compound; symmetry; system; experimental value; theory; remark; result
YMgZr2; P4mm; -; -; DFT-r2SCAN; -; "reflectivity (450 nm) 55 %; reflectivity (550 nm) 61 %; reflectivity (633 nm) 60 %; reflectivity (650 nm) 61 %"
rhombohedral LiCa3SbO6; R-3c, no. 167; negative charge carriers (e⁻); -; r²SCAN+SOC; -; "Seebeck coefficient at 300 K and a carrier concentration of 1e+18 cm⁻³ -394 μV K⁻¹; Seebeck coefficient at 300 K and a carrier concentration of 1e+19 cm⁻³ -204 μV K⁻¹; Seebeck coefficient at 300 K and a carrier concentration of 1e+20 cm⁻³ -64 μV K⁻¹"
Zn3BeSe4; I-42m; Be vacancy, in the growth that favours it most; -; r²SCAN with HSE06 band edges; -; "defect formation energy ΔH_D,q (q = +4, E_F = E_V) 2.77 eV; defect formation energy ΔH_D,q (q = +3, E_F = E_V) 2.09 eV; defect formation energy ΔH_D,q (q = 0, E_F = E_V) 2.15 eV; defect formation energy ΔH_D,q (q = -1, E_F = E_V) 2.57 eV; defect formation energy ΔH_D,q (q = -2, E_F = E_V) 3.58 eV"
monoclinic CuGaZrTe3; P21/m, no. 11; -; -; r²SCAN+rVV10; -; "Cu–Te nearest-neighbor distance 2.60 Å; Zr–Te nearest-neighbor distance 2.82 Å; Ga–Te nearest-neighbor distance 3.12 Å"
tetragonal Ca6MoO8; I4/mmm, no. 139; -; -; r²SCAN+U; -; bulk modulus K 111 GPa
body-centered cubic Mo(110) deposited on cubic Ba2MgWO6(110); -; -; -; r²SCAN+rVV10; -; "minimum atom–atom distance between film and substrate 2.17 Å; interfacial dipole energy 1.44 eV"
Pt2Ge; P31m; Pb substituting for Pt (11-fold site), 1 in 18; -; optB88-vdW; doubtful: it includes the strain energy of another functional's geometry; energy of substitution 1.29 eV
monoclinic MnPS3(001) deposited on orthorhombic GdAlO3(110); -; -; -; r²SCAN+rVV10; -; "work of interfacial separation 0.367 J/m²; minimum atom–atom distance between film and substrate 2.91 Å; interfacial dipole energy -0.576 eV"
tetragonal Pb4As2O; I4mm, no. 107; -; -; GAM; doubtful: the gap is so narrow that the bands may be crossed or inverted; calculated minimum vertical band gap 0.308 eV
monoclinic Ba2CrCl6; P21/c, no. 14; -; -; r²SCAN+U+rVV10; -; "absolute value of eQV_zz/h at the chromium nucleus 22.3 MHz; frequency of the uppermost Cr NQR line 11.2 MHz"
rhombohedral La3RhO6; R-3, no. 148; (21-31) facet; -; DFT-r2SCAN; -; surface energy per unit area 0.97 J/m²
triclinic ZnC8O4F4·4H2O; P-1, no. 2; -; -; r²SCAN+rVV10 shifted to the HSE06 gap; -; "optical absorption edge at 1 μm⁻¹ (direct transitions only) 4.45 eV; calculated optical absorption onset relative to E_g 0.00 eV; optical absorption edge at 10 μm⁻¹ (direct transitions only) 4.53 eV; direct absorption coefficient at 589 nm 0.00 per μm; ideal solar cell efficiency for a 0.5 μm thick absorber with direct absorption only 0.0 %"
orthorhombic BeCd4SeTe4; Imm2, no. 44; -; -; DFT-PBEsol; -; bulk modulus K 46 GPa
cubic CaMn7O12; -; -; -; r²SCAN+U; -; magnetic moment 1.35 μ_B/atom
monoclinic La2NI2Br; C2/m, no. 12; -; -; r²SCAN+rVV10; -; "per-atom electron population of the occupied I(5p) states 5.2; iodine 5p band centre (filled states only, valence band top at zero) -1.55 eV; per-atom electron population of the occupied Br(4p) states 5.3; bromine 4p band centre (filled states only, valence band top at zero) -2.86 eV"
davemaoite (CaSiO3); Pm-3m, no. 221; +1.5% biaxial strain in the (110) plane; unstrained CaSiO3 (wollastonite, P-1): static permittivity = 6.6; DFT-r2SCAN; -; ε(0) 23.2
monoclinic C7H4F2Se; P21/m, no. 11; -; -; rVV10; -; E_f -0.21 eV atom⁻¹
ZnSnP2; P-4m2; at 300 K; -; DFT-r2SCAN; -; "3rd-order/2nd-order force ratio in percent for thermal displacements with classical statistics 16; percent 4-phonon contribution to τ⁻¹ of heat-carrying phonons 16; percentage contribution of tunneling to thermal conductivity 0.00"
monoclinic Bi2Pd(SeO3)4; P21/c, no. 14; -; -; DFT-r2SCAN; -; "high-frequency dielectric constant 4.24; ionic dielectric constant 13.1; optical refractive index 2.06; Δn 0.139; sub-bandgap reflectance 0.120; electronic polarizability α_e 37.2 Å³ per formula unit"
hexagonal Nd2Co12P7; P-6, no. 174; -; -; DFT-r2SCAN; -; volume 12.2 Å³/atom
monoclinic CdUO2(TeO3)2; C2/m, no. 12; -; -; r²SCAN+rVV10; -; "E above hull 36 meV per atom; atomisation energy per atom 4.82 eV atom⁻¹; mass per unit volume 6.63 g/cc; formation energy per atom including spin-orbit coupling -1.893 eV atom⁻¹"
Li2CrTiO4; Pnma; -; -; DFT-HSE06; -; calculated min. direct gap 1.87 eV
Pm-3m RbAu(110) on Fd-3m Si(111); -; -; -; r²SCAN+rVV10; -; minimum atom–atom distance between film and substrate 2.41 Å
NpB12; Fm-3m; -; -; DFT-r2SCAN; -; "average Bader volume of Np 16.0 Å^3; average Bader volume of B 7.4 Å^3"